Calculated properties

Compound  Space group  Theory  Unit-cell volume (Z = 2) [Å³]  Volume per atom [Å³]
Ag₅In₂F₁₂  #12  DFT-r2SCAN  580.3  15.27